AuPd2Zn3 (space group P4/mmm, no. 123), neutral zinc-on-palladium antisite defect (ZnPd), 24-atom cell, from the pure elements by LDA (remark: doubtful: it includes the strain energy of another functional's geometry) → E_f 1.1 eV
Ta6Nb2CN3 (space group P2/m), neutral Ta-on-Nb antisite, 24-atom cell, from the pure elements by HSE06 (remark: doubtful: it includes the strain energy of another functional's geometry) → E_f 0.0 eV